[DFT-PBEsol] manganese aluminium boride MAB phase [Cmmm, orthorhombic], under biaxial strain of +3% in the (001) plane, other dimensions fixed: lowest Γ-point phonon frequency excluding acoustic modes (imaginary reported as negative) = 199.5 cm⁻¹
[HISS] Ni2Ti [Cmcm, orthorhombic] (remark: doubtful): lowest Γ-point phonon frequency excluding acoustic modes (imaginary reported as negative) = 35.29 cm⁻¹
[PET-OMAD-S (machine-learned potential)] Be6ZnS2Se5 [R3m]: lowest Γ-point phonon frequency excluding acoustic modes (imaginary reported as negative) = 43.68 cm⁻¹
[DFT-PBEsol] OsBaO3 [Pm-3m, cubic], at p = 8 GPa: lowest Γ-point phonon frequency excluding acoustic modes (imaginary reported as negative) = 129.5 cm⁻¹
[DFT-PBEsol] PbPd5 [C2/m, monoclinic]: lowest Γ-point phonon frequency excluding acoustic modes (imaginary reported as negative) = 82.05 cm⁻¹
[PET-MAD-S 1.6 (machine-learned potential)] In4P3Sb [Amm2, orthorhombic], +0.75% equibiaxial strain in (100): lowest Γ-point phonon frequency excluding acoustic modes (imaginary reported as negative) = 39.88 cm⁻¹
[DFT-r2SCAN] HgZn2CdSeTe3 [Cm, monoclinic], +1% equibiaxial strain in (001): lowest Γ-point phonon frequency excluding acoustic modes (imaginary reported as negative) = 23.54 cm⁻¹
[r²SCAN+D3(BJ)] Ba2GeSiN4 [I-4, tetragonal]: lowest Γ-point phonon frequency excluding acoustic modes (imaginary reported as negative) = 111.0 cm⁻¹, direction-averaged optical dielectric constant = 5.660, mean long-wavelength refractive index = 2.379, birefringence Δn (ne − no) = -0.102
[DFT-r2SCAN] PdAu2 [C2/m]: lowest Γ-point phonon frequency excluding acoustic modes (imaginary reported as negative) = 76.79 cm⁻¹
[DFT-PBEsol] LiCsO2Cl [Cm, monoclinic]: lowest Γ-point phonon frequency excluding acoustic modes (imaginary reported as negative) = 54.66 cm⁻¹
[HSE06+D3] Mg2BrI3 [Pm, monoclinic], [010] axis strained uniaxially by +3%: lowest Γ-point phonon frequency excluding acoustic modes (imaginary reported as negative) = 61.27 cm⁻¹
[DFT-r2SCAN] Ga2Au2CaSr [P-3m1, trigonal], +1.5% strain along the [1-100] axis, no transverse cell relaxation: lowest Γ-point phonon frequency excluding acoustic modes (imaginary reported as negative) = 56.37 cm⁻¹
[WC] In4PAsSb2 [P-4m2, tetragonal]: lowest Γ-point phonon frequency excluding acoustic modes (imaginary reported as negative) = 36.22 cm⁻¹
[DFT-PBEsol] zircon-type lutetium(III) phosphate, at p = 16 GPa: lowest Γ-point phonon frequency excluding acoustic modes (imaginary reported as negative) = -49.18 cm⁻¹
[SevenNet-0 (machine-learned potential)] Ti3W2Ru [P4/mmm]: lowest Γ-point phonon frequency excluding acoustic modes (imaginary reported as negative) = 65.10 cm⁻¹
[DFT-PBEsol] In2Ti4CO [P-3m1, trigonal]: lowest Γ-point phonon frequency excluding acoustic modes (imaginary reported as negative) = 66.03 cm⁻¹, phonon-limited basal-plane resistivity at 300 K = 42.39 μΩ cm, phonon contribution to the c-axis resistivity at 300 K = 178.6 μΩ cm, electron-phonon coupling parameter = 0.536, mean free path of electrons at 300 K = 5.129 nm
[DFT-PBEsol] In3As2Sb [Imm2]: lowest Γ-point phonon frequency excluding acoustic modes (imaginary reported as negative) = 42.58 cm⁻¹, average lattice thermal conductivity at 300 K = 11.20 W m-1 K-1, average κL at 300 K (isotopically pure) = 11.22 W m-1 K-1
[DFT (LDA)] Ca3BaTe4 [P4/mmm, tetragonal]: lowest Γ-point phonon frequency excluding acoustic modes (imaginary reported as negative) = 33.51 cm⁻¹
[DFT-r2SCAN] Co3N [P6322], +1.5% uniaxial strain along [0001] (remark: doubtful: the result may have an error that comes from the set-up or the analysis): lowest Γ-point phonon frequency excluding acoustic modes (imaginary reported as negative) = -673.4 cm⁻¹
[rVV10] nickel monogermanide [P4/nmm, tetragonal], -4.5% equibiaxial strain in (110): lowest Γ-point phonon frequency excluding acoustic modes (imaginary reported as negative) = 91.73 cm⁻¹
[DFT-HSE06] Ni2V3Nb [Fmm2, orthorhombic], at the lattice parameters of Ta3NbNi2: lowest Γ-point phonon frequency excluding acoustic modes (imaginary reported as negative) = 74.65 cm⁻¹
[MACE-MPA-0 (machine-learned potential)] TlPd8 [I4/mmm, tetragonal]: lowest Γ-point phonon frequency excluding acoustic modes (imaginary reported as negative) = 85.89 cm⁻¹
[DFT-PBEsol] C40 VSi2 [P6222], +2.4% uniaxial strain along [11-20]: lowest Γ-point phonon frequency excluding acoustic modes (imaginary reported as negative) = 155.0 cm⁻¹
[DFT-PBEsol] ZnCd2Mg2S5 [Imm2, orthorhombic]: lowest Γ-point phonon frequency excluding acoustic modes (imaginary reported as negative) = 43.78 cm⁻¹, threshold energy for strong absorption (10 per micrometer) = 3.336 eV, reflectance (589 nm) = 20.54 %, index of refraction at 589 nm = 2.656, 589 nm extinction coefficient = 0.048, index of refraction at 193 nm = 2.252
[DFT-PBEsol] Cs2TlCl3 [Immm], +1.5% biaxial strain in the (001) plane: lowest Γ-point phonon frequency excluding acoustic modes (imaginary reported as negative) = -56.40 cm⁻¹
[DFT-PBEsol] In2AlP3 [P63mc]: lowest Γ-point phonon frequency excluding acoustic modes (imaginary reported as negative) = 35.84 cm⁻¹, average lattice thermal conductivity at 300 K = 29.73 W m-1 K-1, phonon thermal conductivity perpendicular to the c-axis at 300 K = 33.54 W m-1 K-1, c-axis lattice thermal conductivity at 300 K = 22.10 W m-1 K-1, average κL at 300 K (isotopically pure) = 29.83 W m-1 K-1
[DFT-PBEsol] stannite SnCdAg2S4: lowest Γ-point phonon frequency excluding acoustic modes (imaginary reported as negative) = 36.61 cm⁻¹
[DFT-PBEsol] BiZnCsF6 [P312, trigonal]: lowest Γ-point phonon frequency excluding acoustic modes (imaginary reported as negative) = -33.44 cm⁻¹, direction-averaged optical dielectric constant = 2.329, mean long-wavelength refractive index = 1.526, birefringence Δn (ne − no) = -0.095
[DFT-r2SCAN] Be2KBO3F2 [R32, rhombohedral], -1.5% equibiaxial strain in (10-10): lowest Γ-point phonon frequency excluding acoustic modes (imaginary reported as negative) = 77.23 cm⁻¹, direction-averaged optical dielectric constant = 2.167, mean long-wavelength refractive index = 1.472; vs observed: unstrained Be2KBO3F2 (R32): refractive index 1.487 (at 400 nm, in the basal plane)
[DFT-r2SCAN] AlScCu2S4 [I-42m, tetragonal]: lowest Γ-point phonon frequency excluding acoustic modes (imaginary reported as negative) = 70.66 cm⁻¹
[MACE-MPA-0 (machine-learned potential)] In3IrLa4 [Pmm2, orthorhombic] (remark: doubtful: it relaxed to a cell whose proportions differ from the given one's by over 8%): lowest Γ-point phonon frequency excluding acoustic modes (imaginary reported as negative) = 12.68 cm⁻¹
[DFT-PBEsol] Ru2MoV3 [P4/mmm, tetragonal]: lowest Γ-point phonon frequency excluding acoustic modes (imaginary reported as negative) = 108.7 cm⁻¹, phonon-limited basal-plane resistivity at 300 K = 45.77 μΩ cm, phonon contribution to the c-axis resistivity at 300 K = 55.97 μΩ cm, electron-phonon coupling parameter = 0.860, mean free path of electrons at 300 K = 3.677 nm